Compound; Symmetry; Functional; Remark; Result
intermetallic Au3Cu3Sn5Bi; P3m1; DFT (PBEsol); -; cell volume V (Z = 1) 250.0 Å³
Zn3WO6 (zinc tungsten oxide); Pa-3; r2SCAN meta-GGA; -; "cell volume V 965.6 Å³; number of formula units Z 8"
intermetallic V2Sn; Cmcm; r2SCAN+D3(BJ)-ATM; -; cell volume V (12 atoms) 186.3 Å³
ZnO (zinc oxide); P4/nmm; rev-vdW-DF2; -; "cell volume V 55.13 Å³; number of atoms in the cell 4; volume per atom 13.78 Å³"
CaCrTi(PO4)3; R3c; r2SCAN+U; -; "cell volume V (hexagonal axes) 1368 Å³; number of atoms in the cell 108"
Cd3Mg5S6Se2; P3m1; r2SCAN meta-GGA; -; "cell volume V 392.6 Å³; number of atoms in the cell 16"
BeOsSi (beryllium osmium silicide); I4mm; r2SCAN meta-GGA; -; "cell volume V 67.93 Å³; number of atoms in the cell 6"
tungstenite (tungsten disulfide); P63/mmc; r2SCAN+rVV10; -; cell volume V (Z = 2) 108.8 Å³
CSi3O8; P-4; DFT (PBEsol); -; cell volume V (12 atoms) 146.5 Å³
CaMgF4 (calcium magnesium fluoride); Pmn21; DFT (PBE); -; cell volume V (12 atoms) 140.0 Å³
intermetallic Ag6ZnSn; Pmm2; DFT (PBEsol); -; "cell volume V 136.5 Å³; number of atoms in the cell 8"
GdOsSi (gadolinium osmium silicide); P4/nmm; r2SCAN meta-GGA; -; "cell volume V 118.6 Å³; number of atoms in the cell 6"
intermetallic InAl2; I4/mmm; DFT (PBE); -; "cell volume V 121.0 Å³; number of formula units Z 2"
NiTiF6; R-3; r2SCAN meta-GGA; -; "cell volume V (hexagonal axes, Z = 3) 300.7 Å³; volume per atom 12.53 Å³"
Tl4GeBi2S; I-42m; SevenNet-l3i5 (machine-learned potential); -; "cell volume V 587.3 Å³; number of formula units Z 2"
AuScZn2; Fm-3m; DFT (PBE); -; "cell volume V 265.2 Å³; number of atoms in the cell 16"
MnCoAs2 (manganese cobalt arsenide); P-3m1; r2SCAN meta-GGA; -; "cell volume V 61.80 Å³; number of formula units Z 1"
LiFeO(PO4); Cmme; r2SCAN+U; -; cell volume V (Z = 4) 341.8 Å³
SrOCl; C2/m; rVV10; -; "cell volume V 248.7 Å³; number of formula units Z 4; volume per atom 20.72 Å³"
C14H10O2; P-1; r2SCAN+rVV10; -; "cell volume V 481.0 Å³; number of formula units Z 2"
wurtzite mercury telluride; -; DFT (PBE); -; "cell volume V 141.9 Å³; number of formula units Z 2"
GeHfS2Te2; P-3m1; BEEF-vdW; -; cell volume V (Z = 1) 154.1 Å³
CsNaThBr6 (cesium sodium thorium bromide); P-31c; r2SCAN+rVV10; -; cell volume V (Z = 2) 745.2 Å³
Hg4SeSTe2; P4/mmm; PET-OMat-S (machine-learned potential); -; "cell volume V (8 atoms) 211.0 Å³; volume per atom 26.37 Å³"
TaNb3Pt4Si4 (tantalum niobium platinum silicide); Pm; r2SCAN meta-GGA; -; "cell volume V 182.0 Å³; number of atoms in the cell 12"
HgZn6S7 (mercury zinc sulfide); R3m; Stillinger-Weber (force field); -; "cell volume V (hexagonal axes) 860.9 Å³; number of atoms in the cell 42; volume per atom 20.50 Å³"
Na2CeYSe4; C2/m; SevenNet-0+D3(BJ) (machine-learned potential); -; "cell volume V 409.0 Å³; number of atoms in the cell 16"
HgBe4S5 (mercury beryllium sulfide); I-4m2; r2SCAN meta-GGA; -; "cell volume V 326.8 Å³; number of formula units Z 2; volume per atom 16.34 Å³"
Rh2Cu; I4/mcm; MACE-MPA-0 (machine-learned potential); -; "cell volume V 164.9 Å³; number of formula units Z 4"
Nb2Mn3Ge (niobium manganese germanide); P63/mmc; HSE06 hybrid DFT; doubtful; "cell volume V (12 atoms) 194.7 Å³; volume per atom 16.23 Å³"
Bi2TeI; R-3m; SevenNet-l3i5+D3(BJ) (machine-learned potential); -; cell volume V (hexagonal axes, Z = 6) 879.6 Å³
B7N3P3As; Imm2; GFN1-xTB (tight binding); -; cell volume V (28 atoms) 263.2 Å³